- orthorhombic La2Ce2Au3Ga in Pmm2, 1 + 1 superlattice: mBEEF (remark: doubtful: it includes the strain energy of another functional's geometry) enthalpy of formation -0.82 eV/atom
- tetragonal Ba2Ag3Se2Te2 in I4/mmm: HSE06 hybrid DFT (remark: doubtful: it includes the strain energy of another functional's geometry) enthalpy of formation -0.87 eV/atom